DFT results

r2SCAN run on monoclinic yttrium scandium hafnium nitride (YSc₂Hf₃N₆) (C2/m) finished: elastic constant (C46) = 14.2 GPa
r2SCAN+U and HSE06 run on Ba2VOF6 (Cc) finished: elastic constant (C46) = 1.3 GPa
r2SCAN run on cubic intermetallic MnNi₂Zn (Fm-3m) finished: elastic constant (C11) = 213 GPa, elastic constant (C12) = 138 GPa, elastic constant (C44) = 130 GPa
r2SCAN+U run on monoclinic silver iron vanadium oxide (Ag₃FeV₂O₈) (C2/c) finished: elastic constant (C44) = 24.2 GPa, elastic constant (C55) = 12.9 GPa, elastic constant (C66) = 33.1 GPa, elastic constant (C15) = 13.2 GPa, elastic constant (C25) = 8.3 GPa, elastic constant (C35) = 18.2 GPa